DFT (r2SCAN) gives Zr2Pd9Ge (space group P4/mmm, tetragonal) a 4p-projected electron count per Ge site in the occupied bands of 2.6 and a band center ε_4p − EF of occupied Ge states of -4.56 eV.

DFT (r2SCAN) gives Nb3WIr4 (space group Pmmm, orthorhombic) a 4d-projected electron count per Nb site in the occupied bands of 4.2, a band center ε_4d − EF of occupied Nb states of -2.85 eV, a 5d-projected electron count per W site in the occupied bands of 4.9, a band center ε_5d − EF of occupied W states of -2.88 eV, a 5d-projected electron count per Ir site in the occupied bands of 7.9 and a band center ε_5d − EF of occupied Ir states of -3.32 eV.

DFT (r2SCAN) gives Sc4Zr3TaN8 (space group R-3m, rhombohedral) a 3d-projected electron count per Sc site in the occupied bands of 1.5, a band center ε_3d − EF of occupied Sc states of -4.11 eV, a 4d-projected electron count per Zr site in the occupied bands of 2.4, a band center ε_4d − EF of occupied Zr states of -4.46 eV, a 5d-projected electron count per Ta site in the occupied bands of 3.1 and a band center ε_5d − EF of occupied Ta states of -4.47 eV.

DFT (r2SCAN) predicts that Sr2Ni2Ge (space group C2/c, monoclinic) has a 3d-projected electron count per Ni site in the occupied bands of 9.0, a band center ε_3d − EF of occupied Ni states of -1.56 eV, a 4s-projected electron count per Ge site in the occupied bands of 1.7, a band center ε_4s − EF of occupied Ge states of -8.79 eV, a 4p-projected electron count per Ge site in the occupied bands of 3.7 and a band center ε_4p − EF of occupied Ge states of -2.82 eV.

r²SCAN+rVV10 gives (H3O)Cl·5H2O (space group Pbcm, orthorhombic) a 2p-projected electron count per O site in the occupied bands of 5.0, an oxygen 2p band centre (filled states only, valence band top at zero) of -3.49 eV, a 1s-projected electron count per H site in the occupied bands of 0.4, a hydrogen 1s band centre (filled states only, valence band top at zero) of -6.43 eV, a 3p-projected electron count per Cl site in the occupied bands of 5.6 and a chlorine 3p band centre (filled states only, valence band top at zero) of -0.30 eV.

DFT (r2SCAN) predicts that PtAu2Sn8 (space group C2/m, monoclinic) has a 5d-projected electron count per Pt site in the occupied bands of 9.0, a band center ε_5d − EF of occupied Pt states of -3.85 eV, a 5d-projected electron count per Au site in the occupied bands of 9.6, a band center ε_5d − EF of occupied Au states of -5.21 eV, a 5s-projected electron count per Sn site in the occupied bands of 1.6 and a band center ε_5s − EF of occupied Sn states of -7.01 eV.

DFT (r2SCAN) gives Ag2Zn(CO3)2 (space group R-3, rhombohedral) a 4d-projected electron count per Ag site in the occupied bands of 9.9, a silver 4d band centre (filled states only, valence band top at zero) of -1.65 eV, a 3d-projected electron count per Zn site in the occupied bands of 10, a zinc 3d band centre (filled states only, valence band top at zero) of -4.73 eV, a 2p-projected electron count per C site in the occupied bands of 1.4 and a carbon 2p band centre (filled states only, valence band top at zero) of -6.89 eV.

DFT (r2SCAN) predicts that Sc4RhPt2Zn (space group R-3m, rhombohedral) has a 3d-projected electron count per Zn site in the occupied bands of 9.9 and a band center ε_3d − EF of occupied Zn states of -7.61 eV.

r²SCAN+rVV10 predicts that Li2CaHfCl8 (space group P-1, triclinic) has a 5d-projected electron count per Hf site in the occupied bands of 2.4, a 3p-projected electron count per Cl site in the occupied bands of 5.6 and a chlorine 3p band centre (filled states only, valence band top at zero) of -1.44 eV.

r²SCAN+U predicts that Cr(OH)3 (space group R-3, rhombohedral) has a 3d-projected electron count per Cr site in the occupied bands of 4.0, a chromium 3d band centre (filled states only, valence band top at zero) of -2.15 eV, a 2p-projected electron count per O site in the occupied bands of 5.0, an oxygen 2p band centre (filled states only, valence band top at zero) of -4.02 eV, a 1s-projected electron count per H site in the occupied bands of 0.3 and a hydrogen 1s band centre (filled states only, valence band top at zero) of -6.52 eV.

DFT (r2SCAN) gives Pd8Sn2Se (space group C2/m) a 4p-projected electron count per Se site in the occupied bands of 4.2 and a band center ε_4p − EF of occupied Se states of -5.70 eV.

DFT (r2SCAN) predicts that Ca2LaInO (space group P4/mmm, tetragonal) has a 5p-projected electron count per In site in the occupied bands of 3.2, a band center ε_5p − EF of occupied In states of -1.34 eV, a 2p-projected electron count per O site in the occupied bands of 5.1 and a band center ε_2p − EF of occupied O states of -5.47 eV.

DFT (r2SCAN) predicts that FePd6Zn2 (space group P42/mnm) has a 3d-projected electron count per Fe site in the occupied bands of 6.4, a band center ε_3d − EF of occupied Fe states of -4.14 eV, a 4d-projected electron count per Pd site in the occupied bands of 9.4, a band center ε_4d − EF of occupied Pd states of -2.87 eV, a 3d-projected electron count per Zn site in the occupied bands of 10 and a band center ε_3d − EF of occupied Zn states of -7.15 eV.

DFT (r2SCAN) gives Mn3N2 (space group R-3c) a 3d-projected electron count per Mn site in the occupied bands of 5.4, a band center ε_3d − EF of occupied Mn states of -3.41 eV, a 2p-projected electron count per N site in the occupied bands of 4.4 and a band center ε_2p − EF of occupied N states of -5.43 eV.

DFT (r2SCAN) gives La3Au4Zn7 (space group C2/m) a 3d-projected electron count per Zn site in the occupied bands of 10 and a band center ε_3d − EF of occupied Zn states of -7.47 eV.

DFT (r2SCAN) predicts that BaPtZnGe2 (space group I-4m2, tetragonal) has a 5p-projected electron count per Ba site in the occupied bands of 6.0, a band center ε_5p − EF of occupied Ba states of -13.28 eV, a 5d-projected electron count per Pt site in the occupied bands of 9.1, a band center ε_5d − EF of occupied Pt states of -3.28 eV, a 3d-projected electron count per Zn site in the occupied bands of 10 and a band center ε_3d − EF of occupied Zn states of -7.53 eV.

r²SCAN+rVV10 predicts that Ba6Zn6ZrS14 (space group I4/mcm) has a 5p-projected electron count per Ba site in the occupied bands of 6.0, a barium 5p band centre (filled states only, valence band top at zero) of -12.18 eV, a 3d-projected electron count per Zn site in the occupied bands of 10, a zinc 3d band centre (filled states only, valence band top at zero) of -6.32 eV, a 4d-projected electron count per Zr site in the occupied bands of 2.7 and a 3p-projected electron count per S site in the occupied bands of 5.3.

DFT (r2SCAN) gives Ni4ZnIn (space group C2/m) a 3d-projected electron count per Ni site in the occupied bands of 9.0, a band center ε_3d − EF of occupied Ni states of -1.58 eV, a 3d-projected electron count per Zn site in the occupied bands of 9.9, a band center ε_3d − EF of occupied Zn states of -7.46 eV, a 5s-projected electron count per In site in the occupied bands of 1.3 and a band center ε_5s − EF of occupied In states of -6.90 eV.

DFT (r2SCAN) predicts that SrNiIn5 (space group P4/mmm) has a 3d-projected electron count per Ni site in the occupied bands of 8.9, a band center ε_3d − EF of occupied Ni states of -1.82 eV, a 5s-projected electron count per In site in the occupied bands of 1.2, a band center ε_5s − EF of occupied In states of -5.35 eV, a 5p-projected electron count per In site in the occupied bands of 2.1 and a band center ε_5p − EF of occupied In states of -2.91 eV.

r²SCAN+U+rVV10 gives Mn(N2H5)Cl3·2H2O (space group P21/c) a 2p-projected electron count per O site in the occupied bands of 5.1, an oxygen 2p band centre (filled states only, valence band top at zero) of -5.10 eV, a 3p-projected electron count per Cl site in the occupied bands of 5.7 and a chlorine 3p band centre (filled states only, valence band top at zero) of -2.01 eV.

r²SCAN+rVV10 gives Y3CoBi (space group P21/m, monoclinic) a 6p-projected electron count per Bi site in the occupied bands of 3.8 and a band center ε_6p − EF of occupied Bi states of -3.08 eV.

DFT (r2SCAN) gives La2NiN3 (space group Immm) a 2p-projected electron count per N site in the occupied bands of 3.9 and a band center ε_2p − EF of occupied N states of -2.37 eV.

DFT (r2SCAN) predicts that Y2ZnGe2 (space group C2/m) has a 4d-projected electron count per Y site in the occupied bands of 2.2, a band center ε_4d − EF of occupied Y states of -2.32 eV, a 3d-projected electron count per Zn site in the occupied bands of 9.9, a band center ε_3d − EF of occupied Zn states of -7.80 eV, a 4s-projected electron count per Ge site in the occupied bands of 1.4 and a band center ε_4s − EF of occupied Ge states of -8.91 eV.

DFT (r2SCAN) predicts that SrMg4ZnIn2 (space group R-3m) has a 3d-projected electron count per Zn site in the occupied bands of 10, a band center ε_3d − EF of occupied Zn states of -7.73 eV, a 5s-projected electron count per In site in the occupied bands of 1.6, a band center ε_5s − EF of occupied In states of -5.74 eV, a 5p-projected electron count per In site in the occupied bands of 3.7 and a band center ε_5p − EF of occupied In states of -2.12 eV.